DFT-r2SCAN predicts that Be1 Mg1 P4 Si2 (#82) has an energy of formation of -0.44 eV/atom.